{"compound": "hexagonal Hf₃Ru₃GeAs₂", "space_group": "P6̄2m", "method": "r2SCAN meta-GGA", "avg. Im ε_inter for λ from 800 to 2500 nm": 22}
{"compound": "trigonal cobalt silicide (Co₂Si₃)", "space_group": "P3̄m1", "method": "r2SCAN meta-GGA", "avg. Im ε_inter for λ from 800 to 2500 nm": 18}
{"compound": "ZrNb2Al4", "space_group": "I4/mmm", "method": "r2SCAN meta-GGA", "avg. Im ε_inter for λ from 800 to 2500 nm": 46}
{"compound": "DyPdTl", "space_group": "P-62m", "method": "r2SCAN meta-GGA", "avg. Im ε_inter for λ from 800 to 2500 nm": 29}
{"compound": "orthorhombic MgRu₅Ga₆ intermetallic", "space_group": "Immm", "method": "r2SCAN meta-GGA", "avg. Im ε_inter for λ from 800 to 2500 nm": 26}
{"compound": "monoclinic Rh₂CuAl₈ intermetallic", "space_group": "C2/m", "method": "r2SCAN meta-GGA", "avg. Im ε_inter for λ from 800 to 2500 nm": 40}
{"compound": "orthorhombic dysprosium copper silicide (Dy₃Cu₄Si₄)", "space_group": "Immm", "method": "r2SCAN meta-GGA", "avg. Im ε_inter for λ from 800 to 2500 nm": 19}
{"compound": "ScWB3", "space_group": "Cmcm", "method": "r2SCAN meta-GGA", "avg. Im ε_inter for λ from 800 to 2500 nm": 34}
{"compound": "tetragonal CrFe₂Ir intermetallic", "space_group": "I4/mmm", "method": "r2SCAN meta-GGA", "avg. Im ε_inter for λ from 800 to 2500 nm": 26}
{"compound": "1T-CoSe₂", "method": "r2SCAN+rVV10", "avg. Im ε_inter for λ from 800 to 2500 nm": 25}
{"compound": "tetragonal barium magnesium aluminum silicide (BaMgAlSi₂)", "space_group": "I4̄m2", "method": "r2SCAN meta-GGA", "avg. Im ε_inter for λ from 800 to 2500 nm": 17}
{"compound": "hexagonal ZrCoAl intermetallic", "space_group": "P6̄2m", "method": "r2SCAN meta-GGA", "avg. Im ε_inter for λ from 800 to 2500 nm": 26}
{"compound": "tetragonal ruthenium indium silicide (Ru₂InSi)", "space_group": "P4/mmm", "method": "r2SCAN meta-GGA", "avg. Im ε_inter for λ from 800 to 2500 nm": 11}
{"compound": "hexagonal CaMgGa₄ intermetallic", "space_group": "P6̄m2", "method": "r2SCAN meta-GGA", "avg. Im ε_inter for λ from 800 to 2500 nm": 24}
{"compound": "orthorhombic ZrNi₂Pt intermetallic", "space_group": "Cmcm", "method": "r2SCAN meta-GGA", "avg. Im ε_inter for λ from 800 to 2500 nm": 32}
{"compound": "tetragonal Rh₅Zn₄Ga intermetallic", "space_group": "P4/mmm", "method": "r2SCAN meta-GGA", "avg. Im ε_inter for λ from 800 to 2500 nm": 15}